DFT results

According to DFT-r2SCAN, a small electron polaron in Nd2Ti2O5S2 in No. 139 (remark: no self-trapped carrier was found) has an E_trap of 0.00 eV.
According to DFT-r2SCAN, a self-trapped hole (STH) in GeS2 in No. 122 (remark: no self-trapped carrier was found) has an E_trap of 0.00 eV.